DFT results

DFT (r2SCAN) gives yttrium heptatantalate (space group No. 188) an average ħω_LO of 81 meV.
r²SCAN+rVV10 and r²SCAN gives ordered InAs0.5P0.5 (space group No. 122) an average ħω_LO of 36 meV.